DFT results

Calculations on Pt3Ga (space group Pm-3m) (on the lattice of Pt3Sn) with PBEsol yield a lowest optical phonon at the zone centre (negative if imaginary) of 64.81 cm⁻¹.
Calculations on antiperovskite Sr3PbO (ε_biax = -1% in the (110) plane) with r²SCAN yield a lowest optical phonon at the zone centre (negative if imaginary) of 66.32 cm⁻¹.